According to SevenNet-0+D3(BJ) (machine-learned potential), trigonal Cd4 S2 Se1 Te1 (space group P3m1) has a volume of the unit cell (8 atoms) of 226.1 Å³.

At the GGA-PBE level, monoclinic zirconium titanate (space group P2_1/m) shows a volume of the unit cell (12 atoms) of 143.5 Å³.

At the optB88-vdW level, Hf3S3SeTe2 (space group P31m) shows a volume of the unit cell (9 atoms) of 234.4 Å³.

At the GGA-PBEsol level, tetragonal Bi1 Ge1 In1 Se4 (space group I-4m2) shows a volume of the unit cell of 354.5 Å³, a number of formula units Z of 2 and a volume per atom of 25.32 Å³.

At the r2SCAN meta-GGA level, rhombohedral La1 Pb2 Se5 Sn1 Tl1 (space group R3m) shows a volume of the unit cell (hexagonal axes) of 919.5 Å³ and a number of atoms in the cell of 30.

According to HSE12s, orthorhombic Co1 Zr3 (space group Cmcm) has a volume of the unit cell of 319.7 Å³ and a number of formula units Z of 4.

According to r2SCAN+U, monoclinic Bi2 Fe1 O6 Sn1 (space group P2_1/c) has a volume of the unit cell of 260.8 Å³, a number of atoms in the cell of 20 and a volume per atom of 13.04 Å³.

At the GGA-PBE level, cubic Ba2 Ca1 O6 Os1 (space group Fm-3m) shows a volume of the unit cell (40 atoms) of 601.1 Å³.

According to PBEsol+U, orthorhombic B2 Cu2 Pr1 (space group Fmmm) has a volume of the unit cell of 251.8 Å³, a number of atoms in the cell of 20 and a volume per atom of 12.59 Å³.

According to r2SCAN meta-GGA, monoclinic cesium carbonate (space group P2_1/c) has a volume of the unit cell of 508.1 Å³ and a number of atoms in the cell of 24.

At the GGA-PBEsol level, tetragonal Al2 O6 Pb1 Sn1 (space group P4/mmm) shows a volume of the unit cell (Z = 1) of 104.4 Å³.

According to r2SCAN meta-GGA, YScInGa (space group P4mm) has a volume of the unit cell of 90.00 Å³ and a number of atoms in the cell of 4.

At the r2SCAN+D3(BJ)-ATM level, monoclinic niobium diselenide (space group Cm) shows a volume of the unit cell of 133.8 Å³ and a number of atoms in the cell of 6.

At the r2SCAN meta-GGA level, cubic Co1 H6 K1 Rb2 (space group Fm-3m) shows a volume of the unit cell (40 atoms) of 584.2 Å³.

According to r2SCAN+rVV10+SOC, tetragonal Mg3 Sc4 Ti1 (space group P4/mmm) has a volume of the unit cell of 180.4 Å³, a number of atoms in the cell of 8 and a volume per atom of 22.55 Å³.

According to SevenNet-0 (machine-learned potential), orthorhombic Ag2 In1 (space group Cmcm) has a volume of the unit cell of 235.4 Å³, a number of atoms in the cell of 12 and a volume per atom of 19.61 Å³.

According to rigid-ion Morse (force field), BaSrO2 (space group P4/mmm) has a volume of the unit cell (4 atoms) of 76.11 Å³ and a volume per atom of 19.03 Å³.

At the r2SCAN meta-GGA level, monoclinic In3 La2 Se6 Y1 (space group C2/m) shows a volume of the unit cell of 739.0 Å³ and a number of formula units Z of 2.

According to HSE06 hybrid DFT, LuAgO2 (space group P63/mmc) has a volume of the unit cell of 127.3 Å³, a number of atoms in the cell of 8 and a volume per atom of 15.91 Å³.

According to Stillinger-Weber (force field), tetragonal Hg1 Te2 Zn1 (space group I-42d) has a volume of the unit cell of 494.8 Å³, a number of formula units Z of 4 and a volume per atom of 30.93 Å³.

According to r2SCAN meta-GGA, orthorhombic Au3 La2 Sn1 (space group Pmm2) has a volume of the unit cell of 151.0 Å³, a number of atoms in the cell of 6 and a volume per atom of 25.17 Å³.

According to GGA-PBEsol, trigonal B1 In1 Pd8 (space group P3m1) has a volume of the unit cell of 575.6 Å³ and a number of formula units Z of 4.

According to MACE-MPA-0 (machine-learned potential), tetragonal Ni2 Re1 Rh5 (space group I4/mmm) has a volume of the unit cell of 217.7 Å³ and a number of formula units Z of 2.

At the rigid-ion Morse (force field) level, LN-type zinc metatitanate shows a volume of the unit cell (hexagonal axes) of 303.4 Å³ and a number of atoms in the cell of 30.